Simulation summary

Formula  Symmetry  Theory  Magnetic moment [μB/formula unit]
molybdenum manganese aluminum carbide Mo3MnAl2C2  P3m1, no. 156  hybrid DFT (HSE06)  2.41
titanium iron osmium silicide Ti2Fe3OsSi2  R3m, no. 160  DFT (r2SCAN)  0.00